First-principles data

| Compound | Space group | Case | Functional | Remark | Result |
|---|---|---|---|---|---|
| thallium bismuth indium bromide (TlBiIn2Br6) | P21/c, monoclinic | - | r2SCAN+rVV10 | - | ⟨q_Bader⟩(Tl) 0.69 e; ⟨q_Bader⟩(Bi) 1.51 e; ⟨q_Bader⟩(In) 0.75 e; ⟨q_Bader⟩(Br) -0.62 e |
| zinc-blende BN | - | point defect Vac_{B} | HSE | v_B(-3) may not be converged | spin magnetic moment in the -3 charge state 0 Bohr magnetons |
| intermetallic ScNi | Pm-3m, cubic | - | RPA on RPBE's orbitals, for r2SCAN's lowest face | - | surface formation energy calculated within the random-phase approximation (RPA) 1.59 J/m^2 |
| lithium praseodymium aluminum oxide (Li2PrAlO4) | I-42m, tetragonal | - | r²SCAN | - | calculated density 4.64 g/cm³; energy relative to competing phases 16 meV/atom |
| Ag2CdSiSe2S2 | Fmm2, orthorhombic | - | r²SCAN | - | elastic modulus c44 15.2 GPa; elastic modulus c55 21.4 GPa; elastic modulus c66 10.1 GPa |
| barium praseodymium protactinium sulfide (Ba2PrPaS6) | P21/c, monoclinic | - | HSE | 4f levels left out | theoretical energy band gap 3.2 eV |
| rubidium calcium scandium bromide (RbCaScBr6) | P-31c, trigonal | - | r2SCAN+rVV10 shifted to the HSE06 gap | - | refractive index in the long-wavelength limit 1.74; ion-clamped dielectric constant 3.03; optical constant n at 589 nm 1.78; zero-frequency electronic birefringence Δn(0) 0.011; birefringence Δn at 589 nm 0.012; Abbe number 27 |
| double perovskite LiBa2ReO6 | - | - | r²SCAN | - | theoretical band gap volume deformation potential -0.24 eV; dE_g/dP 2.5 meV per GPa; theoretical volume deformation potential of the minimum direct band gap -0.28 eV |
| cobalt nickel copper silicide (CoNi2CuSi4) | R-3m, rhombohedral | - | GGA-PBEsol | - | bulk modulus B 189 GPa |
| Y2TeS2 | Immm | - | HSE06+D3 | - | formation energy from the elements -2.1 eV atom⁻¹ |
| intermetallic Sc2Cu3Ga5 | Cmc21, orthorhombic | - | r²SCAN | - | volume per atom 16 A^3/atom |
| Sr4P2Te | Fd-3m, cubic | free carriers (electrons) | r2SCAN + SOC | - | Seebeck coefficient α for a doping density of 1e+18/cm³ at 300 K -401 μV K⁻¹; Seebeck coefficient α for a doping density of 1e+19/cm³ at 300 K -211 μV K⁻¹; Seebeck coefficient α for a doping density of 1e+20/cm³ at 300 K -71 μV K⁻¹; Seebeck coefficient α for a doping density of 1e+21/cm³ at 300 K -19 μV K⁻¹ |